Fe3Pt5 [Ibam, #72]
functional: DFT-r2SCAN
magnetic moment per atom: 1.48 μB/atom

AgCrS2 [R3m]
functional: r²SCAN and PBEsol+U
maximum thickness-shear-mode (TSM) coupling coefficient k²: 1.8 %
largest effective e_31 of a substrate-clamped film: 0.51 C/m2
largest piezoelectric energy harvesting (PEH) figure of merit: 1.3 GPa

Ca3Au2Bi [P-3m1, #164]
functional: DFT-r2SCAN
reflectance at 450 nm: 52 %
reflectance at 550 nm: 49 %
reflectance at 633 nm: 58 %
reflectance at 650 nm: 58 %

ScV4Ru5 [P4/mmm, #123]
functional: DFT-r2SCAN
maximum ρλ over the transport axes: 56.5 ×10⁻¹⁶ Ω m²

CaTiGe2O7 [C2]
functional: vdW-DF-C09
calculated minimum direct energy gap: 3.276 eV

K2CoSe2 [Ibam, #72]
functional: r²SCAN+rVV10 and HSE06
maximum polar LO phonon wavenumber: 252 cm^-1

LaAu4Ge [Cmcm, #63]
functional: DFT-r2SCAN
plasma frequency: 4.04 eV
Fermi-surface rms average of v_F: 6.46 ×10⁵ m/s
λ × ρ_0: 20.5 ×10⁻¹⁶ Ω m²
ħω_p,min: 2.91 eV
maximum plasma frequency: 4.68 eV
resistivity × MFP along the best axis: 15.7 ×10⁻¹⁶ Ω m²

NaLiSrBr4 [Cm, #8], at 2 GPa
functional: HSE06+BSE
n(589 nm) with excitonic effects: 1.933

Mo2Rh9Cu [P4/mmm]
functional: DFT-r2SCAN
unscreened Drude plasma frequency ħω_p: 5.21 eV
minimum unscreened plasma energy over polarizations: 4.24 eV
first (lowest) plasmon energy: 9.60 eV
plasmonic quality factor −ε_1/ε_2 at 633 nm: 0.46
solar absorptance of an opaque sample: 26 %
light transmittance τ_v of a 10 nm layer: 7 %

ordered MgTe0.25Se0.75 [R3m, #160], Te_Se, site 3a at 0 0 0.55, in the growth that favours it most
functional: r²SCAN+rVV10 with HSE06 band edges
energy of formation for net charge 0 with the electron chemical potential at the VBM: -0.04 eV

Ag3Cl8 [C2/m, #12]
functional: r²SCAN+rVV10
DOS at the Fermi level: 0.11 per eV per atom

Ni3GaTe2, sheet, two layers, turned 180°, Te over Ni
functional: rVV10
density of states within about 0.2 eV of the Fermi energy: 0.681 states/eV per atom
binding energy per unit area between the two layers: 0.464 J/m2

Na2CrF4 [P21/c, #14]
functional: r²SCAN+U
stiffness matrix element C11: 80.4 GPa
stiffness matrix element C12: 40.0 GPa
stiffness matrix element C13: 36.4 GPa
stiffness matrix element C22: 72.1 GPa
stiffness matrix element C23: 30.8 GPa
stiffness matrix element C33: 101 GPa

Rb8Bi2Se [Immm, #71]
functional: r²SCAN+rVV10
main component V_zz of the EFG tensor at Bi: -13.7 ×10²¹ V/m²
asymmetry parameter η of the Bi EFG tensor: 0.41
Bi quadrupolar coupling constant C_Q (absolute value): 140 MHz
maximum bismuth nuclear quadrupole resonance (NQR) frequency: 23.0 MHz
main component V_zz of the EFG tensor at Se: 7.04 ×10²¹ V/m²
asymmetry parameter η of the Se EFG tensor: 0.09

CrNi3 [P4/mmm]
functional: DFT-PBEsol
density of states within about 0.4 eV of the Fermi energy: 1.488 states/eV per atom

AgGaTeSe [Cc]
functional: r²SCAN+rVV10 and r²SCAN
stiffness matrix element C44: 23.1 GPa
stiffness matrix element C55: 22.0 GPa
stiffness matrix element C66: 12.4 GPa
stiffness matrix element C15: -2.4 GPa
stiffness matrix element C25: 2.9 GPa
stiffness matrix element C35: -0.1 GPa

MgAs2Te2Se2 [R-3m, #166]
functional: DFT-HSE06
calculated smallest valence-to-conduction band separation at the same k-point: 1.07 eV

RhCo2Sn [P4/mmm, #123]
functional: r²SCAN+rVV10
magnetic moment per atom: 0.89 μB/atom

PdSeO4 [C2/c]
functional: DFT-r2SCAN
percent a-axis strain at 1% volumetric strain: -0.40
Δb/b (%) per 1% ΔV/V: 1.70
% change in c per 1% change in cell volume: -0.23

CaCu2O3 [Cmmm, #65]
functional: DFT-r2SCAN
effective hole mass parallel to a: 0.57 m_0
hole effective mass along the b axis: 1.4 m_0

RhPd4Zn5 [P4/mmm, #123]
functional: DFT-r2SCAN
formation enthalpy: -0.58 eV atom⁻¹

KNaPbS2 [C2/m, #12]
functional: r²SCAN+rVV10
calculated smallest valence-to-conduction band separation at the same k-point: 2.08 eV
calculated band gap including spin-orbit coupling: 1.75 eV

YAgSe2 [P2/m, #10]
functional: DD-RSH-CAM+SOC
calculated minimum direct energy gap: 2.715 eV

2H-WS2 [P63/mmc]
functional: r²SCAN+rVV10
sum of the 0 K compliance matrix elements S11 and S12: 3.24 1/TPa
S13 at 0 K: -0.66 1/TPa
S33 at 0 K: 21.4 1/TPa